1. magnesium dioxide in Pa-3, #205, S on the O site, atomic chemical potentials pinned by the products of host decomposition: r²SCAN with HSE06 band edges (remark: further charges may be stable) formation energy with Fermi level at valence band top (charge +1) 6.04 eV, formation energy with Fermi level at valence band top (charge 0) 7.51 eV
2. Cu2Pt8Hf in C2/m, #12: r²SCAN mean Bader basin volume (Hf) 11.0 Å³, mean Bader basin volume (Pt) 16.7 Å³, mean Bader basin volume (Cu) 10.5 Å³